Formula, Space group, Functional, F_vib(50 K) [meV per atom], F_vib(100 K) [meV per atom], F_vib(200 K) [meV per atom], F_vib(298 K) [meV per atom], F_vib(600 K) [meV per atom], F_vib(1000 K) [meV per atom]
rubidium neodymium telluride RbNdTe2, "R-3m, rhombohedral", r2SCAN+rVV10, 15, 6, -26, -70, -251, -550
Ba2LaNbO6, R-3, r2SCAN meta-GGA, 47, 44, 27, 2, -115, -327
MgAl2GeN4, "I-42m, tetragonal", r2SCAN meta-GGA, 91, 91, 87, 77, 18, -113
MgMnSiO5, "P-1, triclinic", r2SCAN+U, 87, 86, 81, 69, 3, -139
CsRbCa2Bi2 intermetallic, "P4mm, tetragonal", r2SCAN+rVV10, 14, 4, -31, -77, -266, -575
CaIn2TiO6, R3, r2SCAN meta-GGA, 63, 61, 53, 36, -51, -223
copper germanide Cu7Ge, "Fm-3m, cubic", r2SCAN meta-GGA, 29, 26, 7, -23, -157, -395
nickel aluminum chromium oxide NiAlCrO4, "P4_122, tetragonal", r2SCAN+U, 80, 79, 74, 63, -4, -147